{"compound": "beta-zirconium monosilicide", "space_group": "No. 63", "system": "Beᵢ", "method": "r2SCAN", "interstitial beryllium binding energy [eV]": -2.60, "effective volume of one added beryllium atom [Å³]": 10.6, "change in total magnetic moment of the cell on adding one Be atom [μ_B]": 0.00}